Computed values

At the DFT (r2SCAN) level, Ta$_7$Cu$_3$O$_{19}$ (space group P6$_3$/m, No. 176) (element: O) shows a mean screening shift of the O 1s core level of 1.27 eV.
According to DFT (r2SCAN), W$_2$AgK$_3$O$_8$ (space group C2/c, No. 15) (element: O) has a mean screening shift of the O 1s core level of 1.70 eV.
At the DFT (r2SCAN) level, W$_2$NaK$_3$O$_8$ (space group P-3m1, No. 164) (element: O) shows a mean screening shift of the O 1s core level of 1.97 eV.